Mo3Al2Cu3 intermetallic in P-4m2 by BEEF-vdW => volume of the conventional unit cell 115.1 Å³, number of atoms in the cell 8, volume per atom 14.39 Å³
magnesium silver antimonide Mg3AgSb3 in P3m1 by r²SCAN+rVV10 => volume of the conventional unit cell (77 atoms) 1925 Å³, volume per atom 25.00 Å³
potassium sodium beryllium iodide KNa7Be4I16 in Pm by DFT (r2SCAN) => volume of the conventional unit cell (28 atoms) 1044 Å³
LiMn2O2(PO4) in P-1 by r²SCAN+U => volume of the conventional unit cell 204.6 Å³, number of formula units Z 2
copper tantalum sulfide CuTaS3 in Pnma by PET-MAD-S 1.6+D3(BJ) (machine-learned potential) => volume of the conventional unit cell (Z = 4) 387.6 Å³
indium gallium aluminum nitride InGa4Al3N8 in R3m by PET-OMat-S (machine-learned potential) => volume of the conventional unit cell (hexagonal axes) 568.0 Å³, number of formula units Z 3
K2GeClBr3 in Immm by DFT (PBEsol) => volume of the conventional unit cell (Z = 2) 455.1 Å³
NbPCl in P-6m2 by PBE+D3(BJ) => volume of the conventional unit cell 107.2 Å³, number of atoms in the cell 6
potassium strontium zinc sulfide K2SrZn2S4 in C2/m by DFT (r2SCAN) => volume of the conventional unit cell 460.8 Å³, number of atoms in the cell 18
magnesium hafnium nitride MgHfN2 in R-3m by MACE-MPA-0 (machine-learned potential) => volume of the conventional unit cell (hexagonal axes) 134.9 Å³, number of atoms in the cell 12, volume per atom 11.24 Å³
Sc5Au4Sn in P4/mmm by DFT (r2SCAN) => volume of the conventional unit cell (Z = 1) 200.7 Å³
Nb6FePd intermetallic in Pm-3 by r²SCAN+rVV10 => volume of the conventional unit cell (8 atoms) 132.9 Å³
Nb3Ga2 intermetallic in P4/mbm by DFT (r2SCAN) => volume of the conventional unit cell (Z = 2) 167.4 Å³, volume per atom 16.74 Å³
ZrIn3CN3 in Pm-3m by PET-OMat-S (machine-learned potential) => volume of the conventional unit cell 105.7 Å³, number of formula units Z 1
barium gold aluminum germanide BaAu2AlGe in F222 by HSE12s => volume of the conventional unit cell 464.2 Å³, number of atoms in the cell 20
hafnium ruthenium germanide HfRuGe in P-62m by DFT (PBE) => volume of the conventional unit cell (9 atoms) 148.4 Å³
Ba2LiIn7 intermetallic in P-4m2 by PET-OMAD-S (machine-learned potential) => volume of the conventional unit cell (10 atoms) 284.9 Å³
NbSi4C5 in I-4 by GFN1-xTB (tight binding) => volume of the conventional unit cell 235.5 Å³, number of atoms in the cell 20
TaNbPd6 in P-6m2 by DFT (r2SCAN) => volume of the conventional unit cell 122.1 Å³, number of formula units Z 1
RhOCl2 in P4_2/mcm by r²SCAN+rVV10 => volume of the conventional unit cell 303.4 Å³, number of atoms in the cell 16, volume per atom 18.96 Å³
CdZn2Te3 in Cc by DFT (r2SCAN) => volume of the conventional unit cell (Z = 4) 735.2 Å³, volume per atom 30.63 Å³
K2InBrCl2 in Immm by optB86b-vdW => volume of the conventional unit cell 390.5 Å³, number of formula units Z 2
BaSrNiVO6 in F-43m by DFT (r2SCAN) => volume of the conventional unit cell 469.8 Å³, number of atoms in the cell 40
magnesium iridium rhodium germanide Mg4IrRhGe2 in P-6m2 by r²SCAN-L => volume of the conventional unit cell (8 atoms) 138.7 Å³
FeGa3 (iron trigallide) in P4_2/mnm by PET-OMat-S+D3(BJ) (machine-learned potential) => volume of the conventional unit cell 249.2 Å³, number of formula units Z 4, volume per atom 15.58 Å³
Fe6CoPd5 intermetallic in Immm by DFT (r2SCAN) => volume of the conventional unit cell 320.6 Å³, number of formula units Z 2
Ta3Mo5 in P4/mmm by SG4 => volume of the conventional unit cell 129.0 Å³, number of formula units Z 1
Ga2Al4P3As3 in P3m1 by MACE-MPA-0 (machine-learned potential) => volume of the conventional unit cell (Z = 1) 265.9 Å³
potassium scandium neptunium selenide K2Sc2NpSe6 in C2/m by r²SCAN+rVV10 => volume of the conventional unit cell 634.5 Å³, number of formula units Z 2
Hf3Pd5 in P4/mmm by DFT (r2SCAN) => volume of the conventional unit cell (Z = 1) 137.3 Å³
Ti4NbMoNi2 in P4/mmm by DFT (PBEsol) => volume of the conventional unit cell 116.4 Å³, number of atoms in the cell 8
NaMgF3 (sodium magnesium fluoride) in Pm-3m by DFT (r2SCAN) => volume of the conventional unit cell (5 atoms) 58.75 Å³